{"compound": "Fm-3m MgSe (100)/R-3m Sr3V2O8 (01-12) interface", "method": "r2SCAN+rVV10 with HSE06 band edges", "hole barrier from MgSe into Sr3V2O8 [eV]": 3.33, "electron barrier from Sr3V2O8 into MgSe [eV]": 0.63}
{"compound": "RbMnRhCl6", "space_group": "P312", "method": "r2SCAN+U+rVV10", "volume per atom [Å³/atom]": 27.9}
{"compound": "AuSn2Bi", "space_group": "R3m", "method": "r2SCAN+rVV10", "6s orbital population per Bi atom (occupied states)": 1.8, "normalized first moment of the occupied Bi 6s projected density of states about EF [eV]": -10.81, "6p orbital population per Bi atom (occupied states)": 3.1, "normalized first moment of the occupied Bi 6p projected density of states about EF [eV]": -2.75}
{"compound": "tin fluoride SnF2", "space_group": "C2/m, No. 12", "method": "r2SCAN+rVV10", "ΔE_hull [meV per atom]": 46, "cohesive energy (E_coh) [eV per atom]": 4.15, "theoretical density [g/cm3]": 5.03, "formation energy E_f calculated with spin–orbit coupling (SOC) [eV per atom]": -2.389, "measured": "SnF2 (C2/c): cohesive energy 3.81 eV per atom (heats of formation), formation enthalpy -648.5 kJ/mol (298.15 K); SnF2 (monoclinic, C2/c): density 4.87 g/cm³ (293 K)"}
{"compound": "CmZr2F12", "space_group": "C2/m, No. 12", "method": "r2SCAN", "Cm 6d orbital occupancy per atom": 1.0, "mean energy of the occupied curium 6d states measured from EF [eV]": -3.11, "Cm 5f orbital occupancy per atom": 6.6, "mean energy of the occupied curium 5f states measured from EF [eV]": -1.06, "4d orbital population per Zr atom (occupied states)": 1.4, "normalized first moment of the occupied Zr 4d projected density of states about EF [eV]": -3.29}
{"compound": "Cs2AgF3", "space_group": "C2/c", "method": "HSE06", "calculated minimum direct energy gap [eV]": 4.36, "bandgap calculated with spin–orbit coupling (SOC) [eV]": 4.32}
{"compound": "Ga3Al5P4As4", "space_group": "R3m, No. 160", "system": "neutral antisite As on the Ga sublattice (As_{Ga}) (next to 1 As and 3 P), 48-atom cell, from the pure elements", "method": "SevenNet-0 (machine-learned potential)", "energy of formation [eV]": 1.33}
{"compound": "intermetallic ZrPtCuIn", "space_group": "F-43m, No. 216", "method": "r2SCAN", "B0 [GPa]": 156}